Calculated properties

Formula; Space group; Functional; Result
ZnCoTe3O8; C2; r2SCAN+U shifted to the HSE06 gap; "real part of the refractive index at 589 nm with the electric field 36° off the a axis 2.03; n_b(589 nm) 2.05; index of refraction at 589 nm for light polarized 27° from the c-axis 2.18"
RbAg3Se2; C2/m; r2SCAN shifted to the HSE06 gap; "RI at 589 nm (almost normal to the bc plane) 2.72; n_b(589 nm) 2.83; index of refraction at 589 nm for light polarized 7° from the c-axis 2.99"